First-principles data

According to HSE06, an yttrium–oxygen defect pair (Y_La–O_i) in hexagonal lanthanum sesquioxide (P-3m1, No. 164) has a total magnetic moment in charge state +2 of 0 Bohr magnetons, a total magnetic moment in charge state 0 of 0 Bohr magnetons and a total magnetic moment in charge state -2 of 0 Bohr magnetons.

According to HSE06, carbon replacing oxygen in α-quartz silicon(IV) oxide (P3221, No. 154) has a total magnetic moment in charge state +2 of 0 Bohr magnetons, a total magnetic moment in charge state 0 of 2 Bohr magnetons, a total magnetic moment in charge state -1 of 1 Bohr magnetons and a total magnetic moment in charge state -2 of 0 Bohr magnetons.

According to HSE06, B on Si's site next to B on Si's site in Si2N2O (Cmc21) has a total magnetic moment in charge state -1 of 1 Bohr magnetons and a total magnetic moment in charge state -2 of 0 Bohr magnetons.

At the HSE06 level, In on Si's site next to N on Si's site in diamond cubic Si (Fd-3m) shows a total magnetic moment in charge state 0 of 0 Bohr magnetons.

According to HSE06, La on Hf's site next to Ti on Hf's site in HfZrO4 (Pc) (an ordered alloy) has a total magnetic moment in charge state 0 of 1 Bohr magnetons, a total magnetic moment in charge state -1 of 0 Bohr magnetons, a total magnetic moment in charge state -2 of 1 Bohr magnetons and a total magnetic moment in charge state -3 of 2 Bohr magnetons.

At the HSE06 level, an aluminum–aluminum defect pair (Al_Mg–Al_Mg) in cubic MgO (magnesium monoxide) (Fm-3m, No. 225) shows a total magnetic moment in charge state +2 of 0 Bohr magnetons.

At the HSE06 level, a scandium–lithium defect pair (Sc_Hf–Li_i) in monoclinic hafnium(IV) oxide (remark: some electrons of Sc_Hf–Li_i(-1) may be the host's own) shows a total magnetic moment in charge state -1 of 1 Bohr magnetons.

At the HSE06 level, a strontium–strontium defect pair (Sr_La–Sr_La) in rhombohedral lanthanum aluminium oxide (remark: the host may rearrange around Sr_La–Sr_La(+1)) shows a total magnetic moment in charge state +1 of 1 Bohr magnetons.

According to HSE06, a titanium vacancy in anatase (titanium(IV) oxide) (remark: the host may rearrange around v_Ti(0)) has a total magnetic moment in charge state 0 of 2 Bohr magnetons.

According to HSE06, Al on Zn's site next to a vacancy of Zn in zinc-blende ZnSe (F-43m) (remark: the host may rearrange around Al_Zn–v_Zn(+1)) has a total magnetic moment in charge state +1 of 0 Bohr magnetons.

At the HSE06 level, a magnesium–sulfur defect pair (Mg_In–S_P) in zinc-blende indium monophosphide (F-43m, No. 216) shows a total magnetic moment in charge state 0 of 0 Bohr magnetons.

At the HSE06 level, Mg on Ga's site next to Zn on Ga's site in beta-Ga2O3 (C2/m) shows a total magnetic moment in charge state -1 of 1 Bohr magnetons and a total magnetic moment in charge state -2 of 0 Bohr magnetons.